Calculated properties

Task: estimate the derived from displacements and Berry phases for the dielectric response (r²SCAN+U) result for Sr$_4$V$_4$O$_{11}$ in Cmmm, no. 65.
Answer: lowest polar vibration 85 cm⁻¹